First-principles data

sodium lutetium sulfide (space group R-3m, no. 166) | MS2 | unit-cell volume (hexagonal axes): 255.8 Å³ | number of atoms in the cell: 12